[G0W0 from r2SCAN] orthorhombic N4 Ta2 Y1 (space group Cmcm, orthorhombic): hot-electron lifetime at 2 eV (G0W0) = 4.4 fs, λ_IMFP of electrons at an energy of 2 eV (G0W0) = 1.3 nm, λ_IMFP of electrons at an energy of 5 eV (G0W0) = 1.1 nm, quasihole lifetime at 2 eV from one-shot GW = 12.1 fs, hole IMFP at 2 eV (G0W0) = 3.8 nm